DFT results

hexagonal AlTi$_{6}$SiC$_{4}$ (space group P-6m2, hexagonal) by PET-OMat-S (machine-learned potential) → formation energy from the elements -0.8 eV/atom
hexagonal AlHf$_{3}$B$_{8}$ (space group P6/mmm, hexagonal) by optB88-vdW (remark: doubtful: it includes the strain energy of another functional's geometry) → formation energy from the elements -0.7 eV/atom
Heusler InNi$_{2}$Sc by DFT (PBEsol) → formation energy from the elements -0.5 eV/atom
trigonal Gd$_{2}$NF$_{2}$ (space group P-3m1, trigonal) by DFT (r2SCAN) → formation energy from the elements -3.0 eV/atom
NaLi3I4 (space group Pmn21) by r²SCAN+rVV10 → formation energy from the elements -1.4 eV/atom
trigonal CuAuInSb (space group P3m1, trigonal) by PET-OMat-S (machine-learned potential) → formation energy from the elements -0.1 eV/atom
cubic RuTaP (space group F-43m, cubic) by DFT (r2SCAN) → formation energy from the elements -0.6 eV/atom
cubic CdCsSb (space group P2$_{1}$3, cubic) by DFT (PBE) → formation energy from the elements -0.4 eV/atom
rhombohedral ULiO$_{3}$ (space group R3c, rhombohedral) by DFT (r2SCAN) → formation energy from the elements -3.2 eV/atom [experimental value: formation enthalpy = -1522.3 kJ/mol (298.15 K)]
Ta2AlC (space group P-3m1) by DFT (r2SCAN) → formation energy from the elements -0.4 eV/atom
cubic Ga$_{3}$La$_{4}$ (space group I-43d, cubic) by DFT (r2SCAN) → formation energy from the elements -0.5 eV/atom
hexagonal PbTe (space group P6$_{3}$/mmc, hexagonal) by r²SCAN+rVV10 → formation energy from the elements -0.4 eV/atom [experimental value: PbTe (Fm-3m): formation enthalpy = -69.5 kJ/mol]
ScLiB2C2 (space group P-3m1, trigonal) by DFT (r2SCAN) → formation energy from the elements -0.5 eV/atom
orthorhombic Cr$_{2}$CaSe$_{4}$ (space group Imma, orthorhombic) by DFT (r2SCAN) → formation energy from the elements -1.2 eV/atom
trigonal Bi$_{2}$Mg$_{2}$Ra (space group P-3m1, trigonal) by r²SCAN+rVV10 → formation energy from the elements -0.7 eV/atom
eitelite Na$_{2}$MgC$_{2}$O$_{6}$ by HSE06+D3 → formation energy from the elements -2.0 eV/atom